{"formula": "Al3Rh2Ti", "sg": "#123", "case": "-0.75% equibiaxial strain in (001)", "xc": "HISS", "calculated E_g [eV]": 0.0}
{"formula": "MnNiAs", "sg": "F-43m", "xc": "r2SCAN", "calculated E_g [eV]": 0.0}
{"formula": "InCd2AgSe4", "sg": "#121", "xc": "HSE06", "calculated E_g [eV]": 1.2}
{"formula": "Ga2Pd4YCa", "sg": "#187", "xc": "LDA", "calculated E_g [eV]": 0.0}